Calculated properties

TM predicts that CsCo2S2 (I4/mmm) (remark: other calculations of this phase find no net moment) has a total magnetic moment of 1.69 μB/formula unit.
LDA predicts that MnCo (Pm-3m) has a total magnetic moment of 3.89 μB/formula unit.
r²SCAN predicts that Ba3Sn4P6 (P21/m) has a total magnetic moment of 0.00 μB/formula unit.
r²SCAN+rVV10 predicts that PbInF7 (P-1) has a total magnetic moment of 0.00 μB/formula unit.